{"compound": "ferroelectric LiNbO3", "space_group": "R3c", "system": "[0001], [11-20] shear strain component = +4.5%", "method": "HSE06+BSE", "binding energy of the lowest direct exciton [eV]": 0.581, "refractive index at 589 nm with excitons": 2.349, "expt.": "unstrained LiNbO3 (R3c): refractive index 2.2 (at 1060 nm, 298 K)"}
{"compound": "CaLa2O4", "space_group": "Fd-3m", "system": "at the lattice parameters of CaY2O4", "method": "HSE06+BSE", "remark": "doubtful", "binding energy of the lowest direct exciton [eV]": 0.593, "refractive index at 589 nm with excitons": 2.053}
{"compound": "AlOBr", "space_group": "Pmmn", "method": "G0W0+BSE", "binding energy of the lowest direct exciton [eV]": 0.869, "energy of the lowest bright exciton [eV]": 6.593, "refractive index at 589 nm with excitons": 1.873}
{"compound": "YCl3", "space_group": "P63/m", "method": "HSE06+BSE", "binding energy of the lowest direct exciton [eV]": 0.584, "refractive index at 589 nm with excitons": 2.135}
{"compound": "C2H6Hg", "space_group": "P21/c", "method": "HSE06+BSE", "binding energy of the lowest direct exciton [eV]": 1.314, "energy of the lowest bright exciton [eV]": 4.531, "refractive index at 589 nm with excitons": 1.900}
{"compound": "Ge6SiO8", "space_group": "F-43m", "method": "HSE06+BSE", "binding energy of the lowest direct exciton [eV]": 0.569, "reflectance at 589 nm [%]": 14.73, "refractive index at 589 nm": 2.245}
{"compound": "Mg2RuH6 (111) surface", "space_group": "Fm-3m", "system": "3.8 Å thick film", "method": "HSE06+BSE", "binding energy of the lowest direct exciton [eV]": 2.157, "energy of the lowest bright exciton [eV]": 3.809}
{"compound": "K2NiF4-type Rb2ZnF4", "method": "G0W0+BSE", "binding energy of the lowest direct exciton [eV]": 2.277, "energy of the lowest bright exciton [eV]": 8.343, "refractive index at 589 nm with excitons": 1.452}
{"compound": "K4IClBr2", "space_group": "I-4", "method": "G0W0+BSE", "binding energy of the lowest direct exciton [eV]": 1.306, "energy of the lowest bright exciton [eV]": 5.527, "refractive index at 589 nm with excitons": 1.527}
{"compound": "HfW2O8", "space_group": "P-3m1", "system": "+1.6% biaxial strain in the (0001) plane, other dimensions held", "method": "HSE06+BSE", "binding energy of the lowest direct exciton [eV]": 1.448, "energy of the lowest bright exciton [eV]": 4.006, "refractive index at 589 nm with excitons": 1.968}
{"compound": "AlSbO4", "space_group": "P3121", "method": "HSE06+BSE", "binding energy of the lowest direct exciton [eV]": 1.523, "energy of the lowest bright exciton [eV]": 3.660, "refractive index at 589 nm with excitons": 1.766}
{"compound": "Mg2WO5", "space_group": "Cmcm", "method": "HSE06+BSE", "binding energy of the lowest direct exciton [eV]": 1.482, "energy of the lowest bright exciton [eV]": 3.333, "reflectance at 589 nm [%]": 12.74, "refractive index at 589 nm": 2.110}
{"compound": "Y2O3", "space_group": "C2/m", "method": "HSE06+BSE", "binding energy of the lowest direct exciton [eV]": 0.543, "refractive index at 589 nm with excitons": 2.120, "expt.": "Y2O3 (Ia-3): refractive index 1.92 (mean index)"}
{"compound": "RbLuRuH6", "space_group": "F-43m", "method": "HSE06+BSE", "remark": "doubtful", "binding energy of the lowest direct exciton [eV]": 0.912, "energy of the lowest bright exciton [eV]": 3.012, "refractive index at 589 nm with excitons": 2.436}
{"compound": "Ca2BiF (001) surface", "space_group": "P4/nmm", "system": "8.8 Å thick film", "method": "HSE06+BSE", "binding energy of the lowest direct exciton [eV]": 0.410}
{"compound": "LiLa2NbO6", "space_group": "P21/c", "system": "+1% biaxial strain parallel to (001)", "method": "HSE06+BSE", "remark": "doubtful", "binding energy of the lowest direct exciton [eV]": 0.896, "energy of the lowest bright exciton [eV]": 4.356, "refractive index at 589 nm with excitons": 2.240}
{"compound": "BeAg2F4", "space_group": "I-42m", "method": "HSE06+BSE", "binding energy of the lowest direct exciton [eV]": 0.876}
{"compound": "La2C2N4ClF", "space_group": "Pm", "method": "HSE06+BSE", "remark": "doubtful", "binding energy of the lowest direct exciton [eV]": 0.806, "energy of the lowest bright exciton [eV]": 4.003, "refractive index at 589 nm with excitons": 2.187}
{"compound": "Ca5B3O9F", "space_group": "Cm", "system": "-1.5% uniaxial deformation along [010]", "method": "HSE06+BSE", "binding energy of the lowest direct exciton [eV]": 0.854, "refractive index at 589 nm with excitons": 1.753}
{"compound": "InTlF6", "space_group": "R-3", "method": "HSE06+BSE", "binding energy of the lowest direct exciton [eV]": 1.075, "refractive index at 589 nm with excitons": 1.691}
{"compound": "LiGaCl4", "space_group": "I-4", "method": "HSE06+BSE", "binding energy of the lowest direct exciton [eV]": 2.233, "energy of the lowest bright exciton [eV]": 4.599, "refractive index at 589 nm with excitons": 1.729}
{"compound": "LiScI4", "space_group": "C2/m", "system": "sheet, 1 layer", "method": "HSE06+BSE", "binding energy of the lowest direct exciton [eV]": 1.292, "energy of the lowest bright exciton [eV]": 2.040}
{"compound": "Sr2Zr3O8", "space_group": "C2/m", "method": "HSE06+BSE", "binding energy of the lowest direct exciton [eV]": 0.933, "energy of the lowest bright exciton [eV]": 4.863, "refractive index at 589 nm with excitons": 2.034}